## ZnAg2SiTe4 (I-42m, No. 121)
r2SCAN results
cell volume: 479.4 Å³
number of atoms in the cell: 16

## WMo (P42/mmc)
PBEsol results
unit cell volume: 126.2 Å³
number of formula units Z: 4

## Ba3In2Ge2 (Immm, No. 71)
r2SCAN results
unit cell volume (14 atoms): 485.2 Å³

## orthorhombic BaI2 (Pnma)
HSE06+D3 results
volume of the unit cell: 479.2 Å³
number of formula units Z: 4

## hexagonal InGaO3
HSE06 results
volume of the conventional unit cell: 114.8 Å³
number of atoms in the cell: 10
volume per atom: 11.48 Å³

## Al3B2As5 (Imm2)
r2SCAN+rVV10 results
unit-cell volume (Z = 2): 376.9 Å³
volume per atom: 18.85 Å³

## C5H11NO2 (Pnma, No. 62)
r2SCAN+rVV10 results
conventional cell volume: 567.0 Å³
number of atoms in the cell: 76
volume per atom: 7.460 Å³

## Pb4SnS5 (I4/mmm, No. 139)
SevenNet-0 (machine-learned potential) results
conventional cell volume: 533.8 Å³
number of formula units Z: 2

## CdSeO4 (I41/a)
r2SCAN results
cell volume: 287.8 Å³
number of formula units Z: 4

## Lu2In2Se5S (Cm, No. 8)
HSE06+D3(BJ) results
unit-cell volume: 526.1 Å³
number of formula units Z: 2
volume per atom: 26.31 Å³

## KLiPbCl6 (P-31c, No. 163)
r2SCAN+rVV10 results
unit cell volume: 502.7 Å³
number of formula units Z: 2

## indium(I) iodide (Cmcm, No. 63)
r2SCAN+rVV10 results
unit cell volume (Z = 4): 288.0 Å³
volume per atom: 36.00 Å³

## Ta3Nb3W (Cm, No. 8)
PBEsol results
unit cell volume (14 atoms): 241.6 Å³

## TaVGa (Imma, No. 74)
PET-OMat-S (machine-learned potential) results
volume of the conventional unit cell (12 atoms): 184.5 Å³

## Pt3S4Te2 (C2/m, No. 12)
HSE06+D3(BJ) results
remark: doubtful: it relaxed to a cell whose proportions differ from the given one's by over 8%
unit-cell volume (Z = 2): 353.7 Å³
volume per atom: 19.65 Å³

## C16H24F4CuN2 (C2, No. 5)
rVV10 results
unit cell volume (94 atoms): 817.7 Å³